DFT results

r2SCAN + spin-orbit coupling run on elemental selenium (Se) [C222_1] finished: SOC-induced valence-band spin splitting = 42 meV, valence-band spin-splitting coefficient α = 0.43 eV Å, conduction-electron spin splitting = 68 meV